DFT results

compound	symmetry	functional	unit cell volume [Å³]	number of atoms in the cell
MgCrRh4Ga2	P4/mmm	SevenNet-l3i5 (machine-learned potential)	112.9	8
radium plutonium sulfide (RaPuS3)	Pnma	r²SCAN+rVV10	565.6	20